DFT results

## Rh2SiSe5 (space group C2/m, monoclinic)
r2SCAN+rVV10 results
density: 6.19 g/cm³
energy above competing phases: -28 meV/atom
cohesive energy: 4.31 eV/atom

## RbTa3O6(SeO3)2 (space group P-3m1, trigonal)
r2SCAN results
field gradient Vzz (Rb): 2.98 ×10²¹ V/m²
field gradient's asymmetry (Rb): 0.00
quadrupole coupling size (Rb): 9.61 MHz
highest NQR line (Rb): 4.81 MHz
field gradient Vzz (Se): -33.8 ×10²¹ V/m²
field gradient's asymmetry (Se): 0.00

## Nb3AlC2 (space group P63/mmc), (0001) surface, slab: large
RPBE results
adsorption energy of OH by RPBE: -1.62 eV

## zinc tungstate (ZnWO4) (space group C2/c, monoclinic), 600 K
r2SCAN+rVV10 results
frequency below which heat is carried (50%): 55 cm-1
frequency below which heat is carried (90%): 299 cm-1

## SrLaAuSn (space group F-43m, cubic)
r2SCAN results
electrons per atom (filled shells, La 5d): 2.1
band centre from the Fermi level (filled shells, La 5d): -2.50 eV
electrons per atom (filled shells, La 4f): 0.2
band centre from the Fermi level (filled shells, La 4f): -1.55 eV
electrons per atom (filled shells, Au 5d): 9.8
band centre from the Fermi level (filled shells, Au 5d): -4.53 eV

## LiAsF6·H2O (space group Imma)
r2SCAN shifted to the HSE06 gap results
refractive index at long wavelengths: 1.40
electronic permittivity: 1.97
refractive index at 589 nm: 1.41
birefringence at long wavelengths: 0.016
birefringence at 589 nm: 0.015
Abbe number: 98

## Na2Cd3Si3O10 (space group C2/c, monoclinic)
r2SCAN results
electron mass (at 23° from [101]): 0.41 m_e
electron mass (along b): 0.42 m_e
electron mass (along [10−1]): 0.45 m_e

## AgAsO2 (space group C2), at 300 K
r2SCAN results
cubic forces at classical thermal displacements percent of harmonic: 18
four phonon percent of heat carrying phonons scattering: 22
tunnelling percent of conductivity: 17

## Ti5Si2C3 MAX phase, (01-12) face, top layer Si, then Ti, Ti, C and TiC
r2SCAN results
work function: 4.1 eV

## HfTiNb2C2N2 (space group P4/mmm, tetragonal), spin-orbit: if heavy
Eliashberg theory (on r2SCAN's linear response, with PBEsol's spin-orbit correction) results
superconducting temperature by isotropic Eliashberg theory in r2SCAN, with any correction for spin-orbit coupling: 19.1 K
superconducting temperature by anisotropic Eliashberg theory in r2SCAN, with any correction for spin-orbit coupling: 19.5 K
electron-phonon coupling λ in r2SCAN, with any correction for spin-orbit coupling: 1.18
logarithmic mean energy of the phonons that couple in r2SCAN, with any correction for spin-orbit coupling: 22.0 meV
Sommerfeld coefficient γ in r2SCAN, with any correction for spin-orbit coupling: 15.58 mJ/(mol K²)
London penetration depth without defects in r2SCAN, with any correction for spin-orbit coupling: 43 nm

## Y2Hf2O5S2 (space group I4/mmm, tetragonal)
r2SCAN results
theoretical least direct gap: 2.98 eV

## Ca2Sn2S5 (space group Cmc2_1, orthorhombic), (100) face, top layer Ca2Sn2S5, then Ca2Sn2S5
r2SCAN+rVV10 results
surface energy: 0.8 J/m²

## Cs2Se3 (space group Cmc21), holes
r2SCAN+SOC results
remark: The undoped crystal's own electrons and holes change the coefficient by 10 μV/K or more up to 10¹⁹ per cm³ at 900 K, and the second set's often at heavier doping and lower temperature too. Those values, of which some even have their sign reversed, hang on the gap, and on giving electrons and holes the same relaxation time. r2SCAN usually makes a gap too narrow. HSE06 gives these bands a gap of 1.63 eV
highest power factor over relaxation time (300 K): 6.8 ×10¹⁰ W/(m K² s)
highest power factor over relaxation time (600 K): 8.0 ×10¹⁰ W/(m K² s)
highest power factor over relaxation time (900 K): 7.1 ×10¹⁰ W/(m K² s)

## Cr2Al3 (space group P4_132, cubic)
r2SCAN+SOC results
orbital moments (spins along a, Cr): -0.010 μB

## TiPt2 (space group I41/amd)
r2SCAN results
density of states within about 0.4 eV of the Fermi level: 0.890 states/eV per atom

## WMnFeAl (space group F-43m, cubic)
HSE06 results
volume: 12 Å³ per atom

## Ca5Zn3 (space group I4/mcm)
r2SCAN results
nearest neighbours (Zn–Zn): 2.49 Å
nearest neighbours (Ca–Zn): 3.14 Å

## Mg3Pd12Te (space group P4/mmm)
r2SCAN results
reflectance (450 nm): 60 %
reflectance (550 nm): 61 %
reflectance (633 nm): 59 %
reflectance (650 nm): 59 %

## tetragonal MgAs4(103)/tetragonal ZnGeAs2(100) interface
r2SCAN+rVV10 with HSE06 band edges results
valence offset (film less substrate): -0.41 eV
conduction offset (film less substrate): -0.03 eV

## CaMnF5 (space group C2/c, monoclinic), Zn_Mn center, substituted fraction x = 1/4
r2SCAN results
remark: not the ground state
lattice constant a: 8.877 Å
lattice constant b: 6.317 Å
lattice constant c: 7.717 Å
mean distance from the doped site to its 6 nearest neighbours: 2.016 Å
change in volume per atom: -3.689 %

## Sc2MnCuSn4 (space group Amm2, orthorhombic), fixed Sc2MnCuGa4 cell
PBEsol+DMFT results
largest lasting moment of a d shell in the paramagnet: 0.422 μB
largest instantaneous moment of a d shell: 1.890 μB
mass enhancement of the quasiparticles: 1.225

## BaCaAg2Zn2 (space group P-3m1, trigonal)
r2SCAN results
plasma frequency: 4.44 eV
rms Fermi velocity: 5.60 ×10⁵ m/s
resistivity times mean free path: 16.4 ×10⁻¹⁶ Ω m²
lowest plasma frequency: 2.30 eV
highest plasma frequency: 5.19 eV
resistivity times mean free path along best axis: 12.6 ×10⁻¹⁶ Ω m²

## MgTi2S4 (space group C2, monoclinic)
r2SCAN results
nearest neighbours (Ti–S): 2.42 Å
nearest neighbours (Mg–S): 2.50 Å

## alpha-LiGaSiO4
r2SCAN+SOC results
valence spin splitting: 1 meV
conduction spin splitting: 0.00 meV

## MgSnN2 (space group Pna21)
r2SCAN results
spontaneous polarisation: 112 μC/cm²
switching barrier upper bound: 77.2 meV/atom
polar well depth upper bound: 68.1 meV/atom
ideal switching field upper bound: 24.9 MV/cm
non-polar reference's energy above the crystal: 68.1 meV/atom

## GaAl2P3 (space group Cc, monoclinic), H_i center
DD-RSH-CAM results
transition level above valence band (+1/-1): 1.40 eV
transition level below conduction band (+1/-1): 1.04 eV

## Ba2SiSe5 (space group Cm, monoclinic)
r2SCAN results
refractive indices for light polarised (at θ = 69° from z and φ = 180° from x): 2.313
refractive indices for light polarised (along b): 2.380
refractive indices for light polarised (at θ = 21° from z and φ = 0° from x): 2.420

## hexagonal LaCu2(10-11) on a tetragonal TiAl3(001) substrate
r2SCAN+rVV10 results
work of separation: 2.62 J/m²
shortest distance across: 2.46 Å
contact potential: -1.12 eV

## NH4LuP2O7 (space group P21/c)
r2SCAN results
mean Bader charge (N): -1.17 e
mean Bader charge (H): 0.50 e
mean Bader charge (Lu): 2.33 e
mean Bader charge (P): 3.89 e
mean Bader charge (O): -1.57 e

## CaAl2C2 (space group P-3m1, trigonal)
r2SCAN results
vibrational free energy (50 K): 76 meV/atom
vibrational free energy (100 K): 76 meV/atom
vibrational free energy (200 K): 71 meV/atom
vibrational free energy (298 K): 59 meV/atom
vibrational free energy (600 K): -11 meV/atom
vibrational free energy (1000 K): -158 meV/atom

## NbPd5Zn4 (space group P4/mmm, tetragonal)
r2SCAN results
plasma frequency: 5.38 eV
rms Fermi velocity: 6.72 ×10⁵ m/s
resistivity times mean free path: 12.3 ×10⁻¹⁶ Ω m²
lowest plasma frequency: 5.24 eV
highest plasma frequency: 5.65 eV
resistivity times mean free path along best axis: 12.0 ×10⁻¹⁶ Ω m²

## Sr3OS2 (space group P-3m1)
r2SCAN results
hole mass (in the ab plane): 0.84 m_e
hole mass (along c): 1.7 m_e